Simulation summary

Task: estimate the r2SCAN and r2SCAN+rVV10 result for Sr3Sb2Te2S4 [R-3m].
Answer: ε_inf 9.29, ionic contribution to the dielectric constant 36.7, optical index n 3.05, birefringence δ 0.743, optical reflectivity at photon energies below E_g 0.256 and electronic polarisability 55.2 Å³ per formula unit